Within r²SCAN, AgPtCa₂ in #225 is found to have an ε_1 at 633 nm of -11 and an imaginary relative permittivity (2nk) at 633 nm of 12.

Within r²SCAN+rVV10, La2LuSe3 in P-3m1 is found to have an ε_1 at 633 nm of -2.7 and an imaginary relative permittivity (2nk) at 633 nm of 3.0.

Within r²SCAN, Sn₂Mg₂CaSr in #156 is found to have an ε_1 at 633 nm of 15 and an imaginary relative permittivity (2nk) at 633 nm of 40.

Within r²SCAN, Hf₄CO in #14 is found to have an ε_1 at 633 nm of 0.43 and an imaginary relative permittivity (2nk) at 633 nm of 14.

In₂Pd₆Ca₃ in #229 was studied in r²SCAN, where its ε_1 at 633 nm equals -5.2 and its imaginary relative permittivity (2nk) at 633 nm equals 17.

Within r²SCAN, Sc2ZnAl3 in P63/mmc is found to have an ε_1 at 633 nm of -0.45 and an imaginary relative permittivity (2nk) at 633 nm of 23.

Mg3Pd4Bi in R-3m was studied in r²SCAN, where its ε_1 at 633 nm equals -8.2 and its imaginary relative permittivity (2nk) at 633 nm equals 11.

AlV₄MgC₂ in #187 was studied in r²SCAN, where its ε_1 at 633 nm equals 4.2 and its imaginary relative permittivity (2nk) at 633 nm equals 18.